Calculated properties

Al<sub>3</sub>AsGa<sub>4</sub>P<sub>6</sub> (space group R3m, rhombohedral) | r2SCAN | cell volume V (hexagonal axes) 868.2 Å³ | number of atoms in the cell 42
AgBi<sub>2</sub>Te<sub>4</sub> (space group P-3m1, trigonal) | r²SCAN+rVV10 | unit cell volume (14 atoms) 456.4 Å³
In3AlP3As (space group P3m1) | PET-MAD-S 1.6 (machine-learned potential) | unit cell volume 200.0 Å³ | number of formula units Z 1
FePt2Ni8 (space group C2/m) | PBEsol | volume of the unit cell (Z = 2) 251.0 Å³ | volume per atom 11.41 Å³
YRu3Al2 (space group P6/mmm) | PBEsol | volume of the unit cell (Z = 1) 99.58 Å³
Ca2CuAu4Si3 (space group P-4m2) | r2SCAN | cell volume 188.7 Å³ | number of atoms in the cell 10
Rh3PtAl4 (space group Pmmm) | PBEsol | volume of the unit cell 107.6 Å³ | number of atoms in the cell 8
NbPtRhZn (space group F222, orthorhombic) | r²SCAN+D3(BJ)-ATM | unit-cell volume 236.7 Å³ | number of formula units Z 4
O<sub>6</sub>Sr<sub>2</sub>TaTl (space group Fm-3m, cubic) | PBEsol | volume of the unit cell 570.2 Å³ | number of atoms in the cell 40
Sb (space group Pm-3m) | optB88-vdW | unit cell volume (1 atom) 31.71 Å³
Cd<sub>4</sub>HgSSe<sub>4</sub> (space group R3m, rhombohedral) | optB88-vdW | cell volume (hexagonal axes) 873.7 Å³ | number of formula units Z 3
W3O8I2 (space group C2/c) | r²SCANh | cell volume V (Z = 4) 958.4 Å³